r²SCAN+U gives K3 Np1 O9 Pu2 (Cm, #8) a volume of 15.7 Å³ per atom.
DFT-r2SCAN predicts that C3 Hf1 Ti2 (Immm, #71) has an absorption of a small sphere in water (400 to 700 nm) of 13 μm²/μm³ and an absorption of a small sphere in water (700 to 1350 nm) of 6.1 μm²/μm³.